Sc6MoSb2 [P-62m] by DFT-r2SCAN => ΔE_hull 0.0 meV per atom, cohesion energy 4.48 eV/atom, electronic density of states at the Fermi level N(EF) 0.40 per eV per atom, γ_band 8.46 mJ/(mol K²), mass density 4.93 g/cm^3, SOC-corrected formation energy -0.604 eV/atom
LaPd2Zn4 [P4_2/mnm] by DFT-r2SCAN => ΔE_hull 0.0 meV per atom, cohesion energy 3.16 eV/atom, electronic density of states at the Fermi level N(EF) 0.36 per eV per atom, γ_band 5.95 mJ/(mol K²), mass density 8.34 g/cm^3